Calculated properties

According to r2SCAN+U, RaSm2Mn2O7 (I4/mmm, #139) has a formation energy relative to the convex hull of 28 meV/atom, a Fermi-level density of states of 0.08 per eV per atom, a γ_band of 2.2 mJ/(mol K²), a ρ_calc of 7.90 g cm⁻³, a M_tot (excl. 4f) of 8 μB per formula unit and a SOC-corrected formation energy of -2.945 eV atom⁻¹.
According to r2SCAN+rVV10, CaY2Te4 (Imma, #74) has an entropy of lattice vibrations at 50 K of 46.2 J/(mol K), an entropy of lattice vibrations at 100 K of 122.5 J/(mol K), an entropy of lattice vibrations at 200 K of 228.2 J/(mol K), an entropy of lattice vibrations at 298 K of 294.7 J/(mol K), an entropy of lattice vibrations at 600 K of 415.1 J/(mol K) and an entropy of lattice vibrations at 1000 K of 504.0 J/(mol K).